{"formula": "Au15Sr2Sb2", "sg": "R-3m", "xc": "DFT-r2SCAN", "plasma frequency [eV]": 3.92, "rms Fermi velocity [×10⁵ m/s]": 6.36, "resistivity times mean free path [×10⁻¹⁶ Ω m²]": 21.8, "lowest plasma frequency [eV]": 3.28, "highest plasma frequency [eV]": 4.96, "resistivity times mean free path along best axis [×10⁻¹⁶ Ω m²]": 14.7}
{"formula": "NiLaCa2", "sg": "Cmcm", "xc": "DFT-r2SCAN", "plasma frequency [eV]": 2.13, "rms Fermi velocity [×10⁵ m/s]": 2.36, "resistivity times mean free path [×10⁻¹⁶ Ω m²]": 27.5, "lowest plasma frequency [eV]": 1.98, "highest plasma frequency [eV]": 2.32, "resistivity times mean free path along best axis [×10⁻¹⁶ Ω m²]": 23.2}
{"formula": "Ga2Ni3Ba", "sg": "C2/m", "xc": "DFT-r2SCAN", "plasma frequency [eV]": 3.46, "rms Fermi velocity [×10⁵ m/s]": 4.02, "resistivity times mean free path [×10⁻¹⁶ Ω m²]": 17.3, "lowest plasma frequency [eV]": 1.77, "highest plasma frequency [eV]": 4.17, "resistivity times mean free path along best axis [×10⁻¹⁶ Ω m²]": 12.2}
{"formula": "In2Ag2Ca", "sg": "C2/m", "xc": "DFT-r2SCAN", "plasma frequency [eV]": 5.39, "rms Fermi velocity [×10⁵ m/s]": 7.96, "resistivity times mean free path [×10⁻¹⁶ Ω m²]": 14.3, "lowest plasma frequency [eV]": 4.88, "highest plasma frequency [eV]": 6.14, "resistivity times mean free path along best axis [×10⁻¹⁶ Ω m²]": 11.8}